Simulation summary

compound; symmetry; case; theory; remark; result
Mo3CrZrTa; R3m; on the lattice of HfZrCrMo3; DFT (r2SCAN); -; lowest q = 0 optical phonon frequency ν_opt (minus sign if imaginary) 123.0 1/cm
FrCrC2O6; R-3; -; r²SCAN+U; -; magnetic polarization J 0.25 T
Sc6TeO12; R-3; native oxygen interstitial; r²SCAN with HSE06 band edges; -; "(+2/+1) double donor level above the valence band 0.43 eV; (+2/+1) double donor level below the conduction band 4.98 eV; (+1/0) donor level above the valence band 1.29 eV; donor ionization energy (+1/0) 4.12 eV; (0/−2) transition level above the valence band 2.51 eV; (0/−2) transition level below the conduction band 2.89 eV"
SrCaZnAs2; Cmc21; -; HSE06 + SOC; -; "undoped thermopower S at 600 K with relaxation time inversely proportional to the DOS -420 uV/K; undoped thermopower S at 900 K with relaxation time inversely proportional to the DOS -370 uV/K"
Ba5As2OSe; Cmc21; -; r²SCAN+rVV10; -; "mean atoms-in-molecules (AIM) basin volume for Ba 29.5 Å3; mean atoms-in-molecules (AIM) basin volume for As 46.1 Å3; mean atoms-in-molecules (AIM) basin volume for O 18.3 Å3; mean atoms-in-molecules (AIM) basin volume for Se 42.3 Å3"
Li2MnBr6; P-31m; -; r²SCAN+U+rVV10 shifted to the HSE06 gap; -; "theoretical energy difference ΔE (absorption onset minus band gap) 0.15 eV; optical absorption edge at 10 μm⁻¹ (direct transitions only) 1.49 eV; direct optical absorption coefficient α at λ = 589 nm 26 per μm; ideal solar cell efficiency for a 0.5 μm thick absorber with direct absorption only 28.8 %"
PtNa2F6; P321; conduction-band electrons; r²SCAN + SOC; The electrons are so heavy that they may hop rather than move in bands, which the calculation assumes; "highest power factor normalised by the relaxation time at 300 K 3.0 ×10¹⁰ W/(m K² s); highest power factor normalised by the relaxation time at 600 K 2.1 ×10¹⁰ W/(m K² s); highest power factor normalised by the relaxation time at 900 K 1.5 ×10¹⁰ W/(m K² s)"
In4Sr3Ge4; Immm; -; DFT (r2SCAN); -; "Sr 4d partial density of states at the Fermi level per eV per Sr atom 0.20; In 5s partial density of states at the Fermi level per eV per In atom 0.13; In 5p partial density of states at the Fermi level per eV per In atom 0.22; Ge 4s partial density of states at the Fermi level per eV per Ge atom 0.082; Ge 4p partial density of states at the Fermi level per eV per Ge atom 0.20"
Cr2CaP2; I4/mmm; -; DFT (r2SCAN); -; product of resistivity and electron mean free path along the least favourable axis 57.2 ×10⁻¹⁶ Ω m²
MnSiO3 clinopyroxene; -; -; r²SCAN0; -; "effective isotropic shear modulus μ 51.1 GPa; E_iso 128 GPa; orientation-averaged Poisson's ratio 0.253; elastic constant C11 213 GPa; elastic constant C12 91.7 GPa; elastic constant C13 78.0 GPa"
Pb3MgCl8; R-3m; -; r²SCAN+rVV10; -; "electron effective mass in the ab plane 0.54 m_e; electron effective mass along the c axis 13 m_e"
ordered CuSe0.25S0.75; P4mm; -; r²SCAN+rVV10; -; atomic volume 17.4 Å³ per atom